First-principles data

We ran SevenNet-0 (machine-learned potential) on PtCs2F2Br2 (Pmm2) and found that its unit cell volume is 245.7 Å³, its number of atoms in the cell is 7 and its volume per atom is 35.09 Å³.
We ran GGA-PBE on A15 Cr3Ge and found that its unit cell volume (8 atoms) is 96.24 Å³ and its volume per atom is 12.03 Å³.
When Mo4TaHf (Cmmm) is calculated with GGA-PBEsol, the unit cell volume (Z = 2) is 196.6 Å³ and the volume per atom is 16.39 Å³.
When OsBa2H6 (Fm-3m) is calculated with HSE, the unit cell volume (36 atoms) is 519.2 Å³.
We ran r2SCAN+rVV10 on Pd2PtAg (P4/mmm) and found that its unit cell volume is 61.60 Å³ and its number of atoms in the cell is 4.
We ran r²SCAN on Ag2RhHfO5 (P1) and found that its unit cell volume (72 atoms) is 920.9 Å³.
When Be2SiGeP3Sb (P1) is calculated with GGA-PBEsol, the unit cell volume is 149.0 Å³ and the number of formula units Z is 1.
We ran MACE-MPA-0 (machine-learned potential) on PdBa2O3 (Immm) and found that its unit cell volume (Z = 2) is 218.0 Å³ and its volume per atom is 18.17 Å³.
When NpSrO4 (C2/m) is calculated with r²SCAN, the unit cell volume is 166.1 Å³ and the number of atoms in the cell is 12.
When LaCuGa (Pnma) is calculated with r²SCAN, the unit cell volume is 250.4 Å³ and the number of atoms in the cell is 12.
We ran GGA-PBE on Fe4CaBaO8 (P-31m) and found that its unit cell volume is 196.4 Å³, its number of atoms in the cell is 14 and its volume per atom is 14.03 Å³.
We ran PET-OMat-S (machine-learned potential) on CaSrNI (P-6m2) and found that its unit cell volume (Z = 2) is 202.0 Å³ and its volume per atom is 25.25 Å³.
When LaKTe4 (P4/nbm) is calculated with r²SCAN, the unit cell volume is 439.1 Å³, the number of atoms in the cell is 12 and the volume per atom is 36.59 Å³.
We ran MACE-MPA-0 (machine-learned potential) on AuLiCs2F6 (I4/mmm) and found that its unit cell volume (20 atoms) is 390.9 Å³.
When InAl5N5As (P3m1) is calculated with GGA-PBEsol, the unit cell volume (Z = 1) is 153.6 Å³.
When Cd3MgLi6Sb2O12 (P2) is calculated with r²SCAN, the unit cell volume is 252.5 Å³, the number of formula units Z is 1 and the volume per atom is 10.52 Å³.